Calculated properties

With r²SCAN, we obtain for Cm<sub>6</sub>TeO<sub>12</sub> (R-3, no. 148) a separation of the two highest valence bands in the VBM spin channel of 0.00 eV. With r²SCAN, we obtain for alpha-AgNpO<sub>2</sub>(SeO<sub>3</sub>) a separation of the two highest valence bands in the VBM spin channel of 0.00 eV. Calculations on Na<sub>4</sub>Ce<sub>3</sub>NpS<sub>8</sub> (R-3m, no. 166) with r²SCAN yield a separation of the two highest valence bands in the VBM spin channel of 0.00 eV and a separation of the valence-band edges of the two spin channels of 2.15 eV. Calculations on ScMoO<sub>2</sub> (C2/c, no. 15) with r2SCAN+U yield a separation of the two highest valence bands in the VBM spin channel of 0.44 eV. Calculations on Ca<sub>3</sub>Sc<sub>2</sub>NpN<sub>6</sub> (C2/m, no. 12) with r²SCAN yield a separation of the two highest valence bands in the VBM spin channel of 0.41 eV and a separation of the valence-band edges of the two spin channels of 0.28 eV. Calculations on KTlMnBr<sub>4</sub> (P2<sub>1</sub>/m, no. 11) with r2SCAN+U+rVV10 yield a separation of the two highest valence bands in the VBM spin channel of 0.00 eV. Calculations on Fe<sub>3</sub>NbV<sub>2</sub>(PO<sub>4</sub>)<sub>6</sub> (R3, no. 146) with r2SCAN+U yield a separation of the two highest valence bands in the VBM spin channel of 0.00 eV and a separation of the valence-band edges of the two spin channels of 0.32 eV. Calculations on VBr<sub>2</sub>Cl (Cmcm, no. 63) with r2SCAN+U+rVV10 yield a separation of the two highest valence bands in the VBM spin channel of 0.00 eV.